Calculated properties

Ni8Sn (I4/mmm)
functional: DFT-PBEsol
second-order elastic constant C13: 172.9 GPa
second-order elastic constant C33: 282.8 GPa
second-order elastic constant C44: 116.4 GPa
highest spin magnetic moment among all atomic sites: 0.372 Bohr magnetons
Poisson's ratio (Voigt–Reuss–Hill average): 0.324
longitudinal sound speed in the polycrystalline material: 5.778 km s⁻¹

hexagonal perovskite BaNiO3
functional: r2SCAN+U shifted to the HSE06 gap
direct optical absorption onset E_onset at 1 μm⁻¹: 3.49 eV
computed optical absorption onset relative to E_g: 0.25 eV
direct optical absorption onset E_onset at 10 μm⁻¹: 3.67 eV
589 nm absorption coefficient due to k-conserving transitions: 0.00 per μm
ideal solar conversion efficiency of a 0.5 micron thick PV cell without phonon-assisted absorption: 1.5 %

(111)-oriented Fe2Al2SiB6 surface (Cmmm)
functional: DFT-PBEsol
surface energy per unit area: 1.51 J m⁻²

Cd3Sn (Pmmn)
functional: DFT (r2SCAN)
theoretical density: 7.80 g/cc
E_hull (compound itself excluded from the hull): 105 meV per atom
crystal binding energy relative to isolated atoms: 1.51 eV/atom
DOS at the Fermi level: 0.35 per eV per atom

K2NaInP2 (Ibam)
functional: r2SCAN + spin-orbit coupling
intrinsic a-axis conductivity per unit relaxation time (σ_a/τ) at T = 900 K: 0.00031 ×10¹⁸ per Ω m s
intrinsic σ/τ along b at 900 K: 0.00024 ×10¹⁸ per Ω m s
ratio of c-axis electrical conductivity to relaxation time at 900 K without doping: 0.00034 ×10¹⁸ per Ω m s

Ni3RuPt (P-1)
functional: r2SCAN + spin-orbit coupling
MAE per unit volume: 1.38 MJ/m³
magnetocrystalline energy: 0.13 meV per magnetic atom
anisotropy field B_a: 5.4 T
magnetic hardness parameter κ: 2.03
theoretical maximum energy product: 84 kJ/m³
spin contribution to the magnetization: 0.65 T

Y3PdAl5 (P31m), neutral antisite Y on the Al sublattice (9-fold site), 27-atom cell, chemical potentials of the pure elements
functional: hybrid DFT (HSE06)
remark: doubtful: it includes the strain energy of another functional's geometry
E_f: 3.42 eV

FeNi2 (I4/mmm)
functional: DFT (r2SCAN)
normalized volume derivative of the magnetic moment, (V/M)(dM/dV): 0.48
bulk modulus: 205 GPa